First-principles data

formula  symmetry  system  method  remark  result
Mg2CdZnTe4  I-4  -  r²SCAN  -  lowest optical phonon at the zone centre (negative if imaginary) 49.38 cm⁻¹; mean lattice thermal conductivity at 300 K 6.835 W/(m K); lattice thermal conductivity across the c axis at 300 K 6.988 W/(m K); lattice thermal conductivity along the c axis at 300 K 6.528 W/(m K); mean lattice thermal conductivity at 300 K with a single isotope of each element 7.006 W/(m K)
monoclinic NaVO<sub>2</sub>  C2/m  -  r2SCAN+U  -  nearest neighbours (V–O) 2.02 Å; nearest neighbours (Na–O) 2.35 Å
Ca3CuGa2P3S  R3m  no spin  r²SCAN  -  energy of formation -1.14 eV per atom
monoclinic Sr<sub>2</sub>Mg<sub>3</sub>H<sub>10</sub>  C2/m  -  r²SCAN  -  energy above hull 1 meV/atom; cohesive energy 2.58 eV/atom; density 2.50 g/cm³
monoclinic HfZrSn<sub>2</sub>O<sub>6</sub>  Pc  -  r2SCAN+rVV10  -  energy of formation -2.83 eV per atom
CdCl2-type CoCl<sub>2</sub>  -  -  r2SCAN+U+rVV10  -  net moment 0.00 μB per atom
orthorhombic Ho(SeO<sub>3</sub>)Cl  Pnma  T = 300 K  r²SCAN  -  median free path (heat carriers) 20 nm; median speed (heat carriers) 2.2 km/s; median lifetime (heat carriers) 6.5 ps
NbNi2Zn  Fm-3m  -  r²SCAN  -  mean Bader basin volume (Nb) 13.2 Å³; mean Bader basin volume (Ni) 13.2 Å³; mean Bader basin volume (Zn) 12.1 Å³
trigonal Cd<sub>3</sub>Zn<sub>5</sub>S<sub>5</sub>Se<sub>3</sub>  P3m1  -  r²SCAN  -  lowest optical phonon at the zone centre (negative if imaginary) 23.45 cm⁻¹; mean electronic relative permittivity 5.828; long-wavelength refractive index (mean over directions) 2.414
monoclinic V<sub>2</sub>P<sub>3</sub>O<sub>10</sub>  P2<sub>1</sub>/m  -  r2SCAN+U  -  energy of formation -2.49 eV per atom
monoclinic InSbSe  Cm  -  HSE  -  computed least direct gap 1.29 eV; computed band gap with spin-orbit coupling 1.01 eV; computed least direct gap with spin-orbit coupling 1.19 eV
Si2Te  Cmcm  -  Boltzmann equation in r2SCAN+rVV10  without scattering by electrons  ratio of the best direction's lattice thermal conductivity to the worst's at 300 K by the Boltzmann equation in r2SCAN 19.73; lattice thermal conductivity in its worst direction at 300 K by the Boltzmann equation in r2SCAN 1.29 W/(m K); mean lattice thermal conductivity at 300 K by the Boltzmann equation in r2SCAN 14.71 W/(m K)
Sb2O5  C2/c  -  r²SCAN  -  gap slope with pressure 43.8 meV/GPa; computed gap slope with log volume -6.58 eV; computed least direct gap slope with log volume -6.66 eV; hydrostatic bulk modulus 150 GPa
monoclinic Mg<sub>2</sub>Cd<sub>2</sub>Te<sub>3</sub>Se  C2  -  r2SCAN+rVV10  -  gap slope with pressure 74.4 meV/GPa; computed gap slope with log volume -3.20 eV; computed least direct gap slope with log volume -3.20 eV; hydrostatic bulk modulus 43.1 GPa
monoclinic RbHSO<sub>4</sub>  Pc  strontium incorporated on the rubidium sublattice, 2a position (0.25, 0.42, 0.33), optimal growth conditions for forming this defect  r2SCAN with HSE06 band edges  further charges may be stable  formation energy with Fermi level in mid gap 1.52 eV
trigonal GdPdSbO<sub>6</sub>  P312  -  r²SCAN  -  quadrupole coupling size (Sb) 66.8 MHz; highest NQR line (Sb) 20.0 MHz; field gradient Vzz (O) -11.5 ×10²¹ V/m²; field gradient's asymmetry (O) 0.66; quadrupole coupling size (O) 7.13 MHz; highest NQR line (O) 1.99 MHz
monoclinic C<sub>2</sub>H<sub>8</sub>NO<sub>6</sub>P  P2<sub>1</sub>/c  -  r2SCAN+rVV10  -  computed band gap 5.79 eV
cubic Sc<sub>2</sub>Ir<sub>2</sub>O<sub>7</sub>  Fd-3m  -  r²SCAN  -  mean Bader charge (Sc) 2.14 e; mean Bader charge (Ir) 1.82 e; mean Bader charge (O) -1.13 e
orthorhombic Sm<sub>3</sub>GaO<sub>6</sub>  Cmc2<sub>1</sub>  -  r²SCAN  -  electronic permittivity 3.97; lowest optical vibration at Γ 72 cm⁻¹; highest vibration at Γ, with the longitudinal shift 668 cm⁻¹; mean frequency of the polar vibrations 230 cm⁻¹
tetragonal V<sub>3</sub>Ru<sub>2</sub>Rh  P4/mmm  -  r²SCAN  -  mean interband ε2 from 800 to 2500 nm 45
monoclinic Ca<sub>2</sub>PtCu  P2<sub>1</sub>/m  -  r²SCAN  -  width of hyperbolic range 0.00 eV; mean interband ε2 from 800 to 2500 nm 21
K3Li2PbF9  P-3m1  -  r²SCAN  -  volume 14.3 Å³ per atom
monoclinic Rb<sub>2</sub>ZnBr<sub>4</sub>  P2<sub>1</sub>/c  -  r2SCAN+rVV10  -  hole mass (at 10° from a) 0.98 m_e; hole mass (along b) 10 m_e; hole mass (at 10° from the normal to the ab plane) 13 m_e
orthorhombic BaCu<sub>2</sub>Se<sub>2</sub>  -  copper-site vacancy, 4c (0.06, 0.25, 0.89)  r2SCAN with HSE06 band edges  -  transition level above valence band (0/-1) 0.03 eV; transition level below conduction band (0/-1) 1.66 eV
monoclinic Sn<sub>5</sub>TeS<sub>4</sub>  C2/m  -  r2SCAN+SOC  The undoped crystal's own electrons and holes change the coefficient by 10 μV/K or more up to 10¹⁹ per cm³ at 300 K, up to 10¹⁹ at 600 K and up to 10²⁰ at 900 K, and the second set's often at heavier doping and lower temperature too. Those values hang on the gap, and on giving electrons and holes the same relaxation time. r2SCAN can close a real gap. HSE06 gives these bands no gap  undoped Seebeck coefficient (third, 600 K) -36 μV/K; undoped Seebeck coefficient (third, 900 K) -24 μV/K
rhombohedral Ag<sub>3</sub>VSeS<sub>3</sub>  R3m  T = 300 K  r2SCAN+rVV10  -  lattice thermal conductivity (a) 1.2 W/(m K); lattice thermal conductivity (b) 1.2 W/(m K); lattice thermal conductivity (c) 1.2 W/(m K)
Er<sub>3</sub>Fe<sub>5</sub>O<sub>12</sub> garnet  -  gap: own, wavelength: 193, period: 100, width: 30, height: 150  r2SCAN, with independent particles  -  film's refractive index n at 193 nm 1.77; film's extinction coefficient k at 193 nm 0.97
hexagonal SrLa<sub>2</sub>Ag<sub>3</sub>Au<sub>3</sub>  P-62m  with the lattice vectors of SrLa<sub>2</sub>Cu<sub>3</sub>Ag<sub>3</sub>  GGA-PBEsol  -  computed band gap 0.00 eV
scheelite-type ThGeO<sub>4</sub>  -  -  r²SCAN  -  electronic permittivity by r2SCAN 4.11
rhombohedral Pd<sub>2</sub>S<sub>3</sub>  R-3m  -  PET-OMat-S (machine-learned potential)  doubtful: it includes the strain energy of another functional's geometry  energy of formation -0.16 eV per atom
pyrite FeS<sub>2</sub>  -  -  r²SCAN  -  mean electron mass 0.46 electron masses
monoclinic NiTaNb<sub>2</sub>W<sub>4</sub>  C2/m  -  r²SCAN  -  volume 16.1 Å³ per atom